Simulation summary

* TlCuPdCl6 (C2, monoclinic): r2SCAN+rVV10 energy above the hull (EAH) 81 meV per atom, cohesive energy per atom 2.89 eV per atom, density 4.16 g/cm^3, heat of formation with spin-orbit effects included -0.778 eV per atom
* NbIr(100) surface (Pmma, orthorhombic), outermost layer NbIr, subsurface NbIr: r2SCAN meta-GGA surface energy 2.26 J m⁻²
* In2HfSiO7 (Cm), Ge substituting for In, 1 in 6: PET-OMat-S (machine-learned potential) energy of substitution 1.35 eV
* AlB4N5 (Imm2, orthorhombic), (001) in-plane biaxial strain of +2%: PET-OMat-S+D3(BJ) (machine-learned potential) mean atomic volume 6.8 A^3/atom